Simulation summary

compound & symmetry & method & result \\
\hline
Ba6 Ga1 Zn2 & Fmmm, #69 & r²SCAN+rVV10 & electrons per atom (filled shells, Ga 4p) 3.3; band centre from the Fermi level (filled shells, Ga 4p) -0.91 eV \\
Ga2SnBi2 & I4/mmm & r²SCAN+rVV10 & electrons per atom (filled shells, Ga 4s) 1.3; band centre from the Fermi level (filled shells, Ga 4s) -5.53 eV; electrons per atom (filled shells, Ga 4p) 1.9; band centre from the Fermi level (filled shells, Ga 4p) -3.84 eV; electrons per atom (filled shells, Sn 5s) 1.7; band centre from the Fermi level (filled shells, Sn 5s) -6.61 eV \\
C4H5NO3 & P212121 & r²SCAN+rVV10 & electrons per atom (filled shells, N 2p) 3.2; band centre from the valence band top (filled shells, N 2p) -6.12 eV \\
Pb2MnPaS5 & Cmc21 & r²SCAN & electrons per atom (filled shells, Pa 5f) 1.8; band centre from the valence band top (filled shells, Pa 5f) -1.41 eV; electrons per atom (filled shells, S 3p) 4.7; band centre from the valence band top (filled shells, S 3p) -3.69 eV \\
Cu3 In3 O8 & P2_1/c, #14 & r²SCAN & electrons per atom (filled shells, O 2p) 5.0; band centre from the valence band top (filled shells, O 2p) -3.48 eV \\
Mn3Ir & Cmcm & r²SCAN & electrons per atom (filled shells, Mn 3d) 5.6; band centre from the Fermi level (filled shells, Mn 3d) -3.23 eV; electrons per atom (filled shells, Ir 5d) 8.3; band centre from the Fermi level (filled shells, Ir 5d) -3.01 eV \\
Al1 Sc1 Si2 & I-4m2, #119 & r²SCAN & electrons per atom (filled shells, Sc 3d) 2.3; band centre from the Fermi level (filled shells, Sc 3d) -2.84 eV; electrons per atom (filled shells, Al 3p) 2.1; band centre from the Fermi level (filled shells, Al 3p) -5.16 eV; electrons per atom (filled shells, Si 3p) 2.8; band centre from the Fermi level (filled shells, Si 3p) -4.11 eV \\
La2 Mg1 Ni1 & P4/mmm, #123 & r²SCAN & electrons per atom (filled shells, La 5d) 2.5; band centre from the Fermi level (filled shells, La 5d) -1.74 eV; electrons per atom (filled shells, La 4f) 0.2; band centre from the Fermi level (filled shells, La 4f) -1.25 eV; electrons per atom (filled shells, Ni 3d) 8.8; band centre from the Fermi level (filled shells, Ni 3d) -1.75 eV \\
NH4Sc(NH3)F4 & C2 & r²SCAN+rVV10 & electrons per atom (filled shells, Sc 3d) 1.0; band centre from the valence band top (filled shells, Sc 3d) -2.56 eV; electrons per atom (filled shells, N 2p) 4.3; band centre from the valence band top (filled shells, N 2p) -4.82 eV; electrons per atom (filled shells, H 1s) 0.4; band centre from the valence band top (filled shells, H 1s) -5.75 eV \\
Au1 La1 Ni1 & P2_1/c, #14 & r²SCAN & electrons per atom (filled shells, Au 5d) 9.6; band centre from the Fermi level (filled shells, Au 5d) -4.98 eV \\
Cu3Ir3S8 & R-3m & r²SCAN & electrons per atom (filled shells, Cu 3d) 9.5; band centre from the Fermi level (filled shells, Cu 3d) -2.77 eV; electrons per atom (filled shells, Ir 5d) 7.5; band centre from the Fermi level (filled shells, Ir 5d) -3.08 eV; electrons per atom (filled shells, S 3p) 4.5; band centre from the Fermi level (filled shells, S 3p) -4.12 eV \\
Ca1 Ge1 In2 & P4/mmm, #123 & r²SCAN & electrons per atom (filled shells, In 5s) 1.3; band centre from the Fermi level (filled shells, In 5s) -5.16 eV; electrons per atom (filled shells, In 5p) 2.1; band centre from the Fermi level (filled shells, In 5p) -3.14 eV; electrons per atom (filled shells, Ge 4s) 1.7; band centre from the Fermi level (filled shells, Ge 4s) -7.71 eV \\
La1 Si2 Zn2 & P4/mmm, #123 & r²SCAN & electrons per atom (filled shells, Si 3p) 3.2; band centre from the Fermi level (filled shells, Si 3p) -3.73 eV \\
CrRu3Ga2 & P4/mmm & r²SCAN & electrons per atom (filled shells, Ga 4p) 2.1; band centre from the Fermi level (filled shells, Ga 4p) -4.04 eV \\
Mg1 Pt2 Sc2 & P4/mbm, #127 & r²SCAN & electrons per atom (filled shells, Sc 3d) 1.8; band centre from the Fermi level (filled shells, Sc 3d) -2.64 eV; electrons per atom (filled shells, Pt 5d) 9.1; band centre from the Fermi level (filled shells, Pt 5d) -3.69 eV \\
Ga3 Ge1 Ir4 Y2 & P-4m2, #115 & r²SCAN & electrons per atom (filled shells, Y 4d) 1.8; band centre from the Fermi level (filled shells, Y 4d) -2.90 eV; electrons per atom (filled shells, Ir 5d) 8.1; band centre from the Fermi level (filled shells, Ir 5d) -2.80 eV; electrons per atom (filled shells, Ga 4s) 1.1; band centre from the Fermi level (filled shells, Ga 4s) -7.36 eV \\
B1 Co4 Tb1 & P6/mmm, #191 & r²SCAN & electrons per atom (filled shells, Tb 5d) 2.4; band centre from the Fermi level (filled shells, Tb 5d) -2.89 eV; electrons per atom (filled shells, Co 3d) 7.8; band centre from the Fermi level (filled shells, Co 3d) -2.47 eV; electrons per atom (filled shells, B 2p) 2.7; band centre from the Fermi level (filled shells, B 2p) -4.19 eV \\
Cs3Cu3As2 & R-3m & r²SCAN+rVV10 & electrons per atom (filled shells, Cs 5p) 6.0; band centre from the valence band top (filled shells, Cs 5p) -9.44 eV; electrons per atom (filled shells, Cu 3d) 9.8; band centre from the valence band top (filled shells, Cu 3d) -1.83 eV; electrons per atom (filled shells, As 4s) 1.7; band centre from the valence band top (filled shells, As 4s) -10.14 eV \\
Ir2 La6 Ni1 Rh1 & R3, #146 & r²SCAN & electrons per atom (filled shells, Rh 4d) 8.4; band centre from the Fermi level (filled shells, Rh 4d) -2.62 eV; electrons per atom (filled shells, Ir 5d) 8.0; band centre from the Fermi level (filled shells, Ir 5d) -2.79 eV \\
Al12 Fe4 Mg5 Si6 Y5 & P4/mmm, #123 & r²SCAN & electrons per atom (filled shells, Si 3p) 3.0; band centre from the Fermi level (filled shells, Si 3p) -3.87 eV \\
Fe2 In1 Ni8 & C2/m, #12 & r²SCAN & electrons per atom (filled shells, Fe 3d) 6.6; band centre from the Fermi level (filled shells, Fe 3d) -3.50 eV; electrons per atom (filled shells, Ni 3d) 8.8; band centre from the Fermi level (filled shells, Ni 3d) -2.17 eV; electrons per atom (filled shells, In 5s) 1.3; band centre from the Fermi level (filled shells, In 5s) -7.01 eV \\
Au1 Sn3 Y5 & P6_3/mcm, #193 & r²SCAN & electrons per atom (filled shells, Sn 5p) 3.2; band centre from the Fermi level (filled shells, Sn 5p) -2.11 eV \\
Al1 Np3 O12 Rb2 & C2/m, #12 & r²SCAN+U & electrons per atom (filled shells, Np 5f) 3.5; band centre from the valence band top (filled shells, Np 5f) -1.70 eV; electrons per atom (filled shells, O 2p) 4.6; band centre from the valence band top (filled shells, O 2p) -2.25 eV \\
Ag1 Ge2 Rh5 Y2 & P4/mbm, #127 & r²SCAN & electrons per atom (filled shells, Ge 4s) 1.3; band centre from the Fermi level (filled shells, Ge 4s) -9.89 eV; electrons per atom (filled shells, Ge 4p) 2.7; band centre from the Fermi level (filled shells, Ge 4p) -4.14 eV \\